According to r²SCAN+U, KGdMo2O8 [No. 2] has a conventional cell volume (24 atoms) of 345.8 Å³ and a volume per atom of 14.41 Å³.

According to r²SCAN, Y17Zr6VO36 [No. 1] has a conventional cell volume (60 atoms) of 856.8 Å³.